Computed values

formula; symmetry; method; result
TiNbNiAu; #99; r2SCAN; "shear modulus 74.7 GPa; Young's modulus 197 GPa; Poisson ratio 0.32; density 10.6 g/cm³; hydrostatic bulk modulus 180 GPa; universal anisotropy index 0.44"
C7H5Cl2FN2O3; #2; r²SCAN+rVV10; "field gradient Vzz (F) 26.9 ×10²¹ V/m²; field gradient's asymmetry (F) 0.19"
YMgRhCu; #216; r2SCAN; "colour CIELAB (L*) 77; colour CIELAB (a*) 1; colour CIELAB (b*) 6; colour CIELAB (C*) 6"
NpTaO5; #15; r2SCAN; "energy above hull 19 meV/atom; cohesive energy 7.00 eV/atom; density 8.49 g/cm³; formation energy with spin-orbit coupling -3.227 eV/atom"
LiAu6In; #187; r2SCAN; "states at the Fermi level per eV per atom of its element (Au 5d) 0.082; states at the Fermi level per eV per atom of its element (In 5s) 0.10; states at the Fermi level per eV per atom of its element (In 5p) 0.35"
YbFe4Al8; #139; r2SCAN; states at the Fermi level 0.54 per eV per atom
InGa5P2As4; Pm; r2SCAN; "hole mass (harmonic mean over directions) 0.156 m_e; shear modulus (Hill average) 46.20 GPa; Young's modulus (Hill average) 114.7 GPa; energy of mixing from In3PAs2 and Ga3PAs2 in the Pm structure 15.46 meV/atom; Poisson's ratio (Hill average) 0.241; Vickers hardness (empirical estimate) 6.977 GPa"
Sr4Sn2N; #141; r2SCAN; "states at the Fermi level per eV per atom of its element (Sr 4d) 0.23; states at the Fermi level per eV per atom of its element (Sn 5s) 0.066; states at the Fermi level per eV per atom of its element (Sn 5p) 0.56; states at the Fermi level per eV per atom of its element (N 2p) 0.074"